Calculated properties

formula; space group; case; functional; result
AuBaSTe2Y; Cmcm, No. 63; -; r²SCAN+rVV10; calculated density 6.87 g/cm³
BaSr2Zn9; R-3m, No. 166; -; DFT (r2SCAN); "unscreened plasma energy of the conduction electrons 4.43 eV; lowest of the three principal unscreened plasma energies 3.92 eV; energy of the lowest plasmon mode 10.86 eV; plasmonic quality factor −ε_1/ε_2 at 633 nm 1.5; absorptance averaged over the solar spectrum in the opaque limit 27 %; T_vis of a 10 nm film 34 %"
CaCl4InRb; I4mm, No. 107; -; r²SCAN+rVV10; "shortest Ca–Cl distance 2.64 Å; shortest In–Cl distance 2.81 Å; shortest Rb–Cl distance 3.13 Å"
Pb4SnSTe4; Cm; (010) surface, 9.1 Å film; HSE03; surface electron affinity 3.70 eV
Cs3AsSe4; Pnma; (010) surface, ending in Cs over Se; r²SCAN+rVV10; average surface stress (f_xx + f_yy)/2 (positive in tension) 0.2 N/m
F6KNaTi; P312, No. 149; neutral O interstitial (O_i), 27-atom cell; r²SCAN+D3(BJ)-ATM; "calculated largest gap near E_F 3.570 eV; calculated energy gap between occupied and unoccupied states 3.570 eV"
CdGe2Na2Se6; Cc, No. 9; -; DFT (r2SCAN); "elastic shear modulus 11 GPa; E-modulus 28 GPa"
Cu2HgSeSiTe3; Cm, No. 8; -; HSE06+SOC; "ratio of electrical conductivity to relaxation time at room temperature without doping 9.6e-06 ×10¹⁸ per Ω m s; ratio of electrical conductivity to relaxation time at 600 K without doping 0.0085 ×10¹⁸ per Ω m s; ratio of electrical conductivity to relaxation time at 900 K without doping 0.11 ×10¹⁸ per Ω m s"